Calculated properties

Formula, Symmetry, Theory, Remark, Formation energy from the elements [eV/atom], experiment
AlMo6Ge, No. 200, r2SCAN, -, -0.22, -
ordered AgInZrTe1.5Se1.5, No. 6, PET-MAD-S 1.6 (machine-learned potential), -, -0.75, -
Am3Mn4LaO12, No. 6, r2SCAN+U, -, -2.78, -
ordered Hf0.25Zr0.5Ti0.25O2, No. 139, HSE06, doubtful: it includes the strain energy of another functional's geometry, -3.42, -
antimony(III) sulfide, No. 43, r2SCAN, doubtful: it relaxed to a cell whose proportions differ from the given one's by over 8%, -0.19, "Sb2S3 (amorphous): formation enthalpy = -35.2 kcal/mol (298 K, orange form)"
Pd2NiGa, P4/mmm, PBEsol, -, -0.40, -
Al7Ba2Ge, No. 115, PET-OMat-S (machine-learned potential), -, -0.25, -
C15H13ClN2O, P21, r2SCAN+rVV10, -, -0.09, -
MgCdZn4S6, Cm, MACE-MPA-0 (machine-learned potential), -, -0.88, -
Na2Ca2(CO3)3, Amm2, r2SCAN+rVV10, -, -2.28, -
C49 zirconium disilicide, -, PBE, -, -0.66, formation enthalpy = -162 kJ/mol
V2RuCsO8, No. 12, r2SCAN, -, -2.10, -
InAl3N3As, Cm, MS-PBEl, -, -0.56, -
Mg2HfSn(SO4)6, R3, r2SCAN, -, -1.92, -
PtLiSb, No. 194, r2SCAN, -, -0.64, -
CdLi2O2, No. 164, r2SCAN, -, -1.69, -
IrNiCsCl6, No. 149, HSE06, doubtful: it includes the strain energy of another functional's geometry, -1.20, -
ruthenium monohydride, No. 225, HSE06+D3, -, 0.07, -
Mg5LaCa2, No. 139, r2SCAN, -, -0.08, -
Cu2Sr2TeO6Br2, No. 14, r2SCAN+U, -, -1.78, -
VBaLiF6, No. 5, r2SCAN+U, -, -3.55, -
Ga2CuHf, No. 123, LDA, -, -0.43, -
NiMnGe, No. 189, r2SCAN, -, -0.33, -
C12H18Br4, No. 9, r2SCAN+rVV10, -, -0.11, -